We ran SCAN+rVV10 on MgGe2I6 in C2/m, no. 12 and found that its unit cell volume (Z = 2) is 638.8 Å³. When Ca3Cu7Mg2 in R-3m, no. 166 is calculated with DFT (LDA), the unit cell volume (hexagonal axes) is 583.0 Å³ and the number of formula units Z is 3. When SiSn in Pm-3m, no. 221 is calculated with DFT-PBEsol, the unit cell volume is 41.01 Å³, the number of formula units Z is 1 and the volume per atom is 20.51 Å³. We ran r2SCAN+rVV10 on Na2CuInBr6 in R3, no. 146 and found that its unit cell volume (hexagonal axes) is 837.6 Å³ and its number of atoms in the cell is 30. We ran DFT (r2SCAN) on SrBi4Ta2O11Te in Pmc21, no. 26 and found that its unit cell volume (Z = 2) is 592.0 Å³. We ran rev-vdW-DF2 on brannerite-type magnesium metavanadate and found that its unit cell volume (Z = 2) is 202.7 Å³. We ran PET-OMat-S (machine-learned potential) on ε-FeSi-type nickel monosilicide and found that its unit cell volume (Z = 4) is 91.42 Å³. When Ti6Sn2As in P-62m, no. 189 is calculated with DFT-PBEsol, the unit cell volume (9 atoms) is 157.2 Å³. When Zr8Ni3Ge in P422, no. 89 is calculated with r2SCAN+rVV10, the unit cell volume is 223.7 Å³ and the number of formula units Z is 1. When Hf2VS2Se3Te in Cm is calculated with rVV10, the unit cell volume (18 atoms) is 433.3 Å³ and the volume per atom is 24.07 Å³. When CdZnO2 in P3m1, no. 156 is calculated with DFT (LDA), the unit cell volume is 53.68 Å³ and the number of formula units Z is 1. When RbBF4 (rubidium fluoroborate) in F-43m, no. 216 is calculated with DFT (r2SCAN), the unit cell volume is 440.2 Å³ and the number of formula units Z is 4. We ran MACE-MPA-0 (machine-learned potential) on Ge2SiC in Cm, no. 8 and found that its unit cell volume is 256.5 Å³ and its number of atoms in the cell is 16. When SrCoSi in P4/nmm, no. 129 is calculated with r2SCAN+rVV10, the unit cell volume (6 atoms) is 134.9 Å³ and the volume per atom is 22.49 Å³. When NbW3C2N2 in Pmm2 is calculated with PET-MAD-S 1.6 (machine-learned potential), the unit cell volume (8 atoms) is 84.22 Å³. When ordered Al0.25Ga0.75P in P-43m, no. 215 is calculated with PET-OMAD-S (machine-learned potential), the unit cell volume (8 atoms) is 161.6 Å³.